Hg<sub>4</sub>Se<sub>2</sub>Te<sub>3</sub>Zn (#119), biaxially strained by +0.5% in the (001) plane
functional: MACE-MPA-0 (machine-learned potential)
volume: 33.3 Å³ per atom

Ce<sub>2</sub>Ga<sub>3</sub>Ni<sub>4</sub> (#64)
functional: r²SCAN
volume: 15.8 Å³ per atom

Ba4Sr5Au2 (P2/m)
functional: r2SCAN+rVV10
volume: 53.1 Å³ per atom

Au<sub>2</sub>Mg<sub>4</sub>Rh (#166)
functional: r²SCAN
volume: 18.2 Å³ per atom

AlPt<sub>3</sub> (#225)
functional: PET-OMat-S (machine-learned potential)
volume: 15.4 Å³ per atom

Ni4PdPt3 (I4/mmm)
functional: GGA-PBEsol
volume: 12.8 Å³ per atom

AsGa<sub>3</sub>InSb<sub>3</sub> (#8), at p = 1.5 GPa
functional: r2SCAN+SOC
volume: 22.8 Å³ per atom

Zr2PbGeS6Se2 (Cm), +0.5% biaxial strain in the (100) plane
functional: PET-MAD-S 1.6+D3(BJ) (machine-learned potential)
volume: 24.0 Å³ per atom